LiLu2OsO6 (P21/c)
functional: DFT-PBEsol
mean distance from the Lu site to its 8 nearest neighbours: 2.383 Å